DFT results

K2TaNb5O16 (space group No. 1) by DFT-PBEsol (remark: doubtful: the cell isn't fully relaxed) -> calculated energy band gap 2.9 eV
Ra2EuWO6 (space group No. 225) by hybrid DFT (HSE06) -> calculated energy band gap 0.6 eV